First-principles data

DFT-r2SCAN predicts that rhombohedral strontium hexafluorogermanate (SrGeF6) [R-3] has a Fröhlich α (electrons) of 4.64, an electron polaron binding energy of 212 meV, an electron-polaron mass m_pol of 2.1 m₀ and an average LO phonon energy of 43 meV.